{"formula": "theta-Al2O3", "sg": "C2/m", "case": "(100) surface, ending in O over AlO", "xc": "r2SCAN", "outer atoms move out from slab middle (O) [Å]": -0.05}
{"formula": "calcium molybdenum fluoride (CaMoF6)", "sg": "R-3", "case": "(01-12)-oriented surface, F termination above 2 F", "xc": "r2SCAN+U", "outer atoms move out from slab middle (F) [Å]": 0.02}
{"formula": "Bi2O9S2", "sg": "P-1", "case": "(001)-oriented surface, O termination above O and O", "xc": "r2SCAN", "outer atoms move out from slab middle (O) [Å]": -0.14}
{"formula": "hcp Tc", "sg": "P63/mmc", "case": "(10-10) surface, ending in Tc over Tc", "xc": "r2SCAN", "outer atoms move out from slab middle (Tc) [Å]": -0.11}